Calculated properties

Task: estimate the r2SCAN result for SrPd4In6 (I-42m).
Answer: electric field gradient Vzz at Sr 5.66 ×10²¹ V/m², EFG asymmetry parameter η at the Sr site 0.00, abs(CQ) for Sr 41.7 MHz, highest Sr NQR frequency 6.95 MHz, electric field gradient Vzz at Pd -4.11 ×10²¹ V/m² and EFG asymmetry parameter η at the Pd site 0.93

Q: What does r²SCAN+SOC give for CuP2 (#14) (remark: The undoped crystal's own electrons and holes change the coefficient by 10 μV/K or more up to 10¹⁸ per cm³ at 900 K, and the second set's often at heavier doping and lower temperature too. Those values hang on the gap, and on giving electrons and holes the same relaxation time. r2SCAN usually makes a gap too narrow. HSE06 gives these bands a gap of 1.52 eV)?
A: The undoped Seebeck coefficient at 600 K is 162 μV K⁻¹ and the undoped Seebeck coefficient at 900 K is 110 μV K⁻¹.

Task: estimate the HSE06 result for Mo2O2(PO4)(P2O7) (#9).
Answer: largest unsigned sphere-projected magnetic moment among molybdenum sites 0.41 Bohr magnetons

Task: estimate the r²SCAN+rVV10 result for Cs3KAu2As2 (#6).
Answer: electric field gradient Vzz at K -0.42 ×10²¹ V/m², EFG asymmetry parameter η at the K site 0.21, abs(CQ) for K 0.610 MHz and highest K NQR frequency 0.307 MHz

Q: What does r²SCAN+rVV10 give for La2SmSi2 (#127)?
A: The E_form is -0.75 eV/atom.

Q: What does r2SCAN give for SrTiRh (#129)?
A: The abs(CQ) for Ti is 16.6 MHz, the highest Ti NQR frequency is 3.56 MHz, the electric field gradient Vzz at Rh is -5.39 ×10²¹ V/m² and the EFG asymmetry parameter η at the Rh site is 0.00.

Task: estimate the HSE06+SOC result for free holes in ZnSn2F6 (#14).
Answer: Seebeck coefficient α for a doping density of 1e+18/cm³ at 600 K 770 μV K⁻¹, Seebeck coefficient α for a doping density of 1e+19/cm³ at 600 K 572 μV K⁻¹, Seebeck coefficient α for a doping density of 1e+20/cm³ at 600 K 374 μV K⁻¹ and Seebeck coefficient α for a doping density of 1e+21/cm³ at 600 K 180 μV K⁻¹

Task: estimate the PET-MAD-S 1.6 (machine-learned potential) result for CuIr3 (#65).
Answer: incompressibility 242 GPa

Task: estimate the r2SCAN result for HfV8W3 (#156).
Answer: density of states at the Fermi energy including spin-orbit interaction 0.53 per eV per atom and cohesion energy calculated with SO coupling 5.53 eV/atom

Task: estimate the PBEsol+SOC result for omega-WB2.
Answer: plasma frequency along the a axis 5.0 eV and ωp (E ∥ c) 6.3 eV

Q: What does r2SCAN give for NiTiS2 (#62)?
A: The ρλ along the worst axis is 638 ×10⁻¹⁶ Ω m².

Task: estimate the r2SCAN result for Zr2Zn3Ga3 (#47).
Answer: interband contribution to ε2 at 0.5 eV 8.1, interband contribution to ε2 at 0.75 eV 8.8, interband contribution to ε2 at 1 eV 9.7, interband contribution to ε2 at 1.25 eV 12, interband contribution to ε2 at 1.5 eV 15 and interband contribution to ε2 at 2 eV 19